DFT results

CoHLiO<sub>5</sub>S (P2<sub>1</sub>/c, #14) | r2SCAN+U | bulk modulus K 59 GPa
Cs3Bi7Se12 (Cm) | AMSET without the carriers' screening of phonons (r2SCAN's bands fitted to HSE06's, with spin-orbit coupling) | electron mobility at 600 K (AMSET) 22 cm²/(V s) | peak n-type thermoelectric power factor S²σ at 600 K from AMSET 3.1 μW/(cm K²) | Seebeck coefficient calculated with AMSET at 600 K and an electron concentration of 10¹⁹ cm⁻³ -264 μV K⁻¹ | zT_max (n-type, 600 K, assumed κ<sub>lat</sub>) 0.17 | AMSET-calculated n-type mobility at 600 K along the axis with the second-highest mobility 28 cm²/(V s) | inverse electron lifetime due to polar phonons in the impurity-free crystal at 600 K 234.1 per ps
K4ZnP2 (R-3m), holes | r2SCAN + spin-orbit coupling (remark: The undoped crystal's own electrons and holes change the coefficient by 10 μV/K or more up to 10¹⁸ per cm³ at 900 K, and the second set's often at heavier doping and lower temperature too. Those values hang on the gap, and on giving electrons and holes the same relaxation time. r2SCAN usually makes a gap too narrow. HSE06 gives these bands a gap of 1.69 eV) | S at carrier concentration 1e+18 cm⁻³ and T = 300 K 762 μV K⁻¹ | S at carrier concentration 1e+19 cm⁻³ and T = 300 K 563 μV K⁻¹ | S at carrier concentration 1e+20 cm⁻³ and T = 300 K 365 μV K⁻¹ | S at carrier concentration 1e+21 cm⁻³ and T = 300 K 166 μV K⁻¹
ordered SrSe<sub>0.25</sub>S<sub>0.75</sub> (C2/m, #12) | r2SCAN+rVV10 with HSE06 band edges | p-type doping limit above the VBM -0.37 eV | n-type doping limit (E<sub>CBM</sub> − E<sub>F</sub>) -1.43 eV
CrVO4-type indium(III) phosphate (Cmcm, #63), interstitial indium (In<sub>i</sub>), under the most favorable growth conditions for the defect | r2SCAN with HSE06 band edges (remark: further charges may be stable) | ΔE<sub>f</sub>(q = +3) with the Fermi energy at the VBM -5.98 eV | ΔE<sub>f</sub>(q = +2) with the Fermi energy at the VBM -2.92 eV
GaGe<sub>2</sub>NiY (Cmmm, #65) | DFT-r2SCAN | mean atomic volume 18 Å³/atom
beta-silicon nitride, carbon–titanium complex (C<sub>Si</sub>–Ti<sub>Si</sub>) | DFT-r2SCAN | minimum computed energy of the pair at 3.89 Å relative to the pair at its shortest separation (total charge 0) 0.37 eV
O<sub>6</sub>RbSbSe (P312, #149) | DFT-r2SCAN | E_above_hull 64 meV per atom | cohesive energy per atom 3.77 eV per atom | mass density 4.47 g/cm^3 | formation energy per atom including spin-orbit coupling -1.228 eV per atom
BaGa<sub>2</sub>O<sub>7</sub>Sb<sub>2</sub> (R32, #155) | DFT-r2SCAN | highest lattice vibrational frequency 921 cm⁻¹ | highest longitudinal-optic mode frequency at the Brillouin zone centre 921 cm⁻¹ | arithmetic mean of the phonon frequencies 323 cm⁻¹ | θ<sub>D</sub> (from mean phonon frequency) 620 K | widest phononic band gap 192 cm⁻¹ | phonon zero-point energy E<sub>ZP</sub> 60.1 meV per atom
Zn0.3125Cd0.6875Se/Hg0.4375Cd0.3125Mg0.25Se on Zn0.25Cd0.75Se(001) | HSE06 + spin-orbit coupling | conduction band offset of the second layer with respect to the first layer -0.421 eV | valence band offset of the first layer with respect to the second layer -0.0964 eV | theoretical band gap E<sub>g</sub> of the first layer 1.56 eV | theoretical band gap E<sub>g</sub> of the second layer 1.04 eV
ordered Hf<sub>0.5</sub>Zr<sub>0.5</sub>O<sub>2</sub> (Pc, #7), magnesium–strontium complex (Mg<sub>Hf</sub>–Sr<sub>Hf</sub>), ordered mixed crystal | DFT-HSE06 (remark: the host may rearrange around Mg_Hf–Sr_Hf(-2)) | E<sub>b</sub> (Mg<sub>Hf</sub>[2-] + Sr<sub>Hf</sub>[0] -> (Mg<sub>Hf</sub>–Sr<sub>Hf</sub>)[2-], > 0 is attractive) 1.18 eV
CdPb<sub>3</sub>Se<sub>4</sub> (I-42m, #121) | DFT-PBEsol (remark: doubtful) | CBM effective mass 0.51 m_e